Simulation summary

Crystal & Functional & Cell volume (hexagonal axes, Z = 6) [Å³] \\
\hline
ilmenite-type cobalt metatitanate & DFT-PBE & 311.0 \\